Computed values

1. Co4 Ga5 Pd1 (No. 123): r2SCAN energy above hull 28 meV/atom, cohesive energy 3.97 eV/atom, states at Fermi level 0.34 per eV per atom, unenhanced Sommerfeld coefficient 8.1 mJ/(mol K²), density 9.37 g/cm³
2. Al1 Au1 Ti1 (No. 107): PBEsol+DMFT electronic heat capacity coefficient γ 4.476 mJ/(mol K²)
3. Ir1 O6 Y3 (No. 148): r2SCAN vibrational entropy (50 K) 13 J/(mol K), vibrational entropy (100 K) 49 J/(mol K), vibrational entropy (200 K) 132 J/(mol K), vibrational entropy (298 K) 204 J/(mol K), vibrational entropy (600 K) 357 J/(mol K), vibrational entropy (1000 K) 479 J/(mol K)
4. Ag2HgSiTeS3 (Cm): r2SCAN+rVV10 isochoric heat capacity (50 K) 80.0 J/(mol K), isochoric heat capacity (100 K) 125.6 J/(mol K), isochoric heat capacity (200 K) 167.2 J/(mol K), isochoric heat capacity (298 K) 182.4 J/(mol K), isochoric heat capacity (600 K) 194.4 J/(mol K), isochoric heat capacity (1000 K) 197.6 J/(mol K)
5. Ir2 Pd1 Sn4 (No. 166): r2SCAN energy above hull 33 meV/atom, cohesive energy 4.80 eV/atom, states at Fermi level 0.40 per eV per atom, unenhanced Sommerfeld coefficient 6.51 mJ/(mol K²), density 11.13 g/cm³, formation energy with spin-orbit coupling -0.302 eV/atom
6. Cu3 Ni1 Te4 (No. 215), on the lattice of Cu3ZnTe4: PBEsol+DMFT electronic heat capacity coefficient γ 12.200 mJ/(mol K²)
7. B1 In1 Ni2 Rh1 (No. 123): r2SCAN energy above hull 91 meV/atom, cohesive energy 4.96 eV/atom, states at Fermi level 0.62 per eV per atom, unenhanced Sommerfeld coefficient 7.25 mJ/(mol K²), density 9.24 g/cm³
8. W2RhIr (Pmm2): r2SCAN energy above hull 24 meV/atom, cohesive energy 7.35 eV/atom, states at Fermi level 0.64 per eV per atom, unenhanced Sommerfeld coefficient 6.04 mJ/(mol K²), density 18.65 g/cm³, formation energy with spin-orbit coupling -0.219 eV/atom
9. Ge2 P1 Zn1 (No. 25): r2SCAN energy above hull 90 meV/atom, cohesive energy 3.22 eV/atom, states at Fermi level 0.16 per eV per atom, unenhanced Sommerfeld coefficient 1.56 mJ/(mol K²), density 4.78 g/cm³
10. Mn1 Pd2 Rh1 (No. 123): r2SCAN energy above hull 100 meV/atom, cohesive energy 4.46 eV/atom, states at Fermi level 0.98 per eV per atom, unenhanced Sommerfeld coefficient 9.20 mJ/(mol K²), density 10.64 g/cm³
11. Ca2 N1 Ni1 Pd1 (No. 123): r2SCAN energy above hull 42 meV/atom, cohesive energy 4.22 eV/atom, states at Fermi level 0.36 per eV per atom, unenhanced Sommerfeld coefficient 4.25 mJ/(mol K²), density 4.93 g/cm³
12. Cu2 S2 Se1 Si1 (No. 44): PBEsol lowest optical phonon at the zone centre (negative if imaginary) 67.32 cm⁻¹, mean linear thermal expansion coefficient at 300 K 8.392 10⁻⁶/K, mean Grüneisen parameter at 300 K 1.077, heat capacity at constant pressure at 300 K 134.10 J/(mol K), entropy at 298.15 K 179.82 J/(mol K)
13. AgScCr2O8·2H2O (No. 2): r2SCAN vibrational entropy (50 K) 40 J/(mol K), vibrational entropy (100 K) 112 J/(mol K), vibrational entropy (200 K) 243 J/(mol K), vibrational entropy (298 K) 349 J/(mol K), vibrational entropy (600 K) 581 J/(mol K), vibrational entropy (1000 K) 778 J/(mol K)
14. RhCo2NiAl4 (R-3m): PBEsol+DMFT electronic heat capacity coefficient γ 29.592 mJ/(mol K²)
15. Ti4GaSb (P4/mcc): r2SCAN energy above hull 192 meV/atom, cohesive energy 4.35 eV/atom, states at Fermi level 0.55 per eV per atom, unenhanced Sommerfeld coefficient 7.80 mJ/(mol K²), density 5.91 g/cm³, formation energy with spin-orbit coupling -0.334 eV/atom
16. Co1 Cu1 Fe2 Pt4 (No. 99): r2SCAN energy above hull 53 meV/atom, cohesive energy 5.34 eV/atom, states at Fermi level 0.63 per eV per atom, unenhanced Sommerfeld coefficient 11.84 mJ/(mol K²), density 15.43 g/cm³, formation energy with spin-orbit coupling -0.244 eV/atom
17. Co1 O8 P2 Ti1 (No. 2): r2SCAN+U vibrational entropy (50 K) 8 J/(mol K), vibrational entropy (100 K) 40 J/(mol K), vibrational entropy (200 K) 115 J/(mol K), vibrational entropy (298 K) 184 J/(mol K), vibrational entropy (600 K) 343 J/(mol K), vibrational entropy (1000 K) 482 J/(mol K)
18. Br4 Cs2 Pu1 (No. 139): r2SCAN+rVV10 energy above hull 40 meV/atom, cohesive energy 3.52 eV/atom, states at Fermi level 0.07 per eV per atom, unenhanced Sommerfeld coefficient 1.19 mJ/(mol K²), density 4.57 g/cm³, formation energy with spin-orbit coupling -1.868 eV/atom
19. N3 Sc4 Sn1 (No. 194): r2SCAN energy above hull 4 meV/atom, cohesive energy 6.02 eV/atom, states at Fermi level 0.17 per eV per atom, unenhanced Sommerfeld coefficient 3.20 mJ/(mol K²), density 5.02 g/cm³, formation energy with spin-orbit coupling -1.805 eV/atom
20. Al3 Co4 Nb1 (No. 123): PBEsol+DMFT electronic heat capacity coefficient γ 9.128 mJ/(mol K²)
21. Hf2Ti3In (Pmc21): r2SCAN energy above hull 84 meV/atom, cohesive energy 4.91 eV/atom, states at Fermi level 0.86 per eV per atom, unenhanced Sommerfeld coefficient 12.12 mJ/(mol K²), density 8.60 g/cm³, formation energy with spin-orbit coupling -0.053 eV/atom
22. Ge3 Mn5 (No. 193): r2SCAN energy above hull 0.0 meV/atom, cohesive energy 3.67 eV/atom, states at Fermi level 0.41 per eV per atom, unenhanced Sommerfeld coefficient 7.76 mJ/(mol K²), density 7.31 g/cm³
23. C1 S3 Se3 Y8 (No. 166): r2SCAN energy above hull 28 meV/atom, cohesive energy 5.63 eV/atom, states at Fermi level 0.43 per eV per atom, unenhanced Sommerfeld coefficient 15.3 mJ/(mol K²), density 5.03 g/cm³
24. La2Mg2In (C2/m): r2SCAN energy above hull 78 meV/atom, cohesive energy 3.04 eV/atom, states at Fermi level 0.77 per eV per atom, unenhanced Sommerfeld coefficient 9.10 mJ/(mol K²), density 5.10 g/cm³
25. Ga1 Ru1 Sr2 (No. 160): PBEsol+DMFT electronic heat capacity coefficient γ 10.756 mJ/(mol K²)
26. B4 Ba1 O7 (No. 31): r2SCAN isochoric heat capacity (50 K) 14 J/(mol K), isochoric heat capacity (100 K) 43 J/(mol K), isochoric heat capacity (200 K) 104 J/(mol K), isochoric heat capacity (298 K) 156 J/(mol K), isochoric heat capacity (600 K) 242 J/(mol K), isochoric heat capacity (1000 K) 276 J/(mol K)
27. Nb2NiAl3 (R-3m): PBEsol+DMFT electronic heat capacity coefficient γ 9.264 mJ/(mol K²)
28. Fe2 Ru1 Sc3 Si3 (No. 38), -2.4% biaxial strain in the (001) plane: PBEsol+DMFT electronic heat capacity coefficient γ 15.480 mJ/(mol K²)
29. Bi1 Ru1 S1 (No. 14): r2SCAN vibrational entropy (50 K) 8.1 J/(mol K), vibrational entropy (100 K) 27.6 J/(mol K), vibrational entropy (200 K) 63.6 J/(mol K), vibrational entropy (298 K) 89.4 J/(mol K), vibrational entropy (600 K) 139.2 J/(mol K), vibrational entropy (1000 K) 176.7 J/(mol K)
30. Cl4 Pu1 Se2 (No. 2): r2SCAN+rVV10 energy above hull 135 meV/atom, cohesive energy 3.45 eV/atom, states at Fermi level 0.81 per eV per atom, unenhanced Sommerfeld coefficient 13.37 mJ/(mol K²), density 4.24 g/cm³, formation energy with spin-orbit coupling -1.402 eV/atom
31. IrCoGe4 (P4/mmm): PBEsol+DMFT electronic heat capacity coefficient γ 5.976 mJ/(mol K²)
32. Y3InO (Pm-3m): r2SCAN vibrational entropy (50 K) 18.0 J/(mol K), vibrational entropy (100 K) 59.5 J/(mol K), vibrational entropy (200 K) 125.5 J/(mol K), vibrational entropy (298 K) 170.5 J/(mol K), vibrational entropy (600 K) 254.0 J/(mol K), vibrational entropy (1000 K) 317.0 J/(mol K)